{"formula": "rhombohedral Mg3O6Te", "sg": "R-3", "xc": "r²SCAN", "net spin moment [μB per atom]": 0.00}
{"formula": "tetragonal Ti3Zn", "sg": "I4/mmm", "xc": "r²SCAN", "net spin moment [μB per atom]": 0.00}
{"formula": "monoclinic In3S4", "sg": "C2/m", "xc": "r²SCAN", "net spin moment [μB per atom]": 0.00}
{"formula": "hexagonal Ba5O10Ru2", "sg": "P6_3/mmc", "xc": "r²SCAN", "net spin moment [μB per atom]": 0.00}